First-principles data

crystal, space group, method, electronic heat capacity coefficient γ [mJ/(mol K²)]
iron zinc silicide Fe2ZnSi, "P4/mmm, #123", PBEsol+DMFT, 27.228